Simulation summary

At the r²SCAN level, BaRhAuP [No. 129] shows an intraband plasma frequency of 4.01 eV, an RMS Fermi velocity of 5.36 ×10⁵ m/s, an electrical resistivity times electron MFP of 19.2 ×10⁻¹⁶ Ω m², an ω_p,min of 1.85 eV, a maximum plasma frequency of 4.73 eV and a resistivity–mean free path product along the best axis of 14.6 ×10⁻¹⁶ Ω m².
At the HSE06 + spin-orbit coupling level, the InGaN (In fraction 0.25)/InAlN (In fraction 0.25) heterojunction, coherently strained to (0001)-oriented In0.3125Ga0.6875N (remark: this method failed a lab check: barrier for holes) shows a barrier height for holes going from In0.25Ga0.75N to In0.25Al0.75N of 0.376 eV.
At the r²SCAN level, the (101) surface of Tb2Ni2Zn [Immm] (ending in half a plane of Zn over Tb) shows an isotropic surface stress f (tensile positive) of 1.6 N/m.
According to r²SCAN, Mn2Pd3Al [P2/m] has a shear modulus of elasticity of 54.2 GPa, an elastic modulus of 145 GPa, a Poisson's coefficient ν of 0.34, a volumetric mass density of 8.67 g/cc, a bulk modulus B of 145 GPa and a universal anisotropy of 2.6.
According to r2SCAN+rVV10, Ca3Cu2O4Br2 [No. 139] has a rate of change of the top mode's frequency with pressure of 6.5 cm-1/GPa, a mode Grüneisen parameter of the highest-frequency phonon of 0.38, a minimum of −∂ln ω_i/∂ln V over modes with ω_i ≥ 50 cm-1 of -0.08 and a bulk modulus (K) of 36 GPa.
According to r2SCAN+rVV10 with HSE06 band edges, interstitial H in Hg3ZnS4 [P-43m] (in the growth that favours it most) has a defect formation enthalpy with the Fermi energy at midgap of 0.66 eV.
At the r²SCAN level, a (1-10)-oriented surface of V8O15 [No. 2] (terminated by half a plane of O over half a plane of V, 2 O, V, half a plane of O and O) shows an outward relaxation of surface O atoms relative to the slab center of -0.02 angstrom.
According to r2SCAN+U, CuMg6CoO8 [No. 123] has an Im ε_inter at ħω = 3 eV of 0.19 and an Im ε_inter at ħω = 5 eV of 0.66.
According to r2SCAN + spin-orbit coupling, electrons as charge carriers in rhombohedral Ca3SiO5 has a (PF/τ)_max (300 K) of 2.9 ×10¹⁰ W/(m K² s), a (PF/τ)_max (600 K) of 7.9 ×10¹⁰ W/(m K² s) and a (PF/τ)_max (900 K) of 14 ×10¹⁰ W/(m K² s).
According to GGA-PBEsol, Ti substituting for Mn (site 1 of 2) in Mn3Co4Si [I4/mmm] (1 in 12) has a ΔE_sub of -1.04 eV.
At the r²SCAN level, LaCu2Sn2 [No. 139] shows a color coordinate L* of 76, a CIELAB a* of -1, a CIE b* of 0.00 and a metric chroma C*_ab of 1.
According to MACE-MPA-0 (machine-learned potential), Ta2Fe3Mn [R-3m] has a formation enthalpy of -0.21 eV per atom.